When Pd2Ga3 in P-3m1, #164 is calculated with PBEsol, the unit cell volume (Z = 1) is 80.36 Å³. We ran PET-OMAD-S (machine-learned potential) on Zn4SeTe3 in Amm2 and found that its unit cell volume (16 atoms) is 425.2 Å³. When Ti3MoW2Se12 in P-62m, #189 is calculated with GFN1-xTB (tight binding), the unit cell volume is 343.6 Å³ and the number of formula units Z is 1. When Co2Cu2Al in Imm2, #44 is calculated with PBEsol, the unit cell volume (10 atoms) is 113.4 Å³.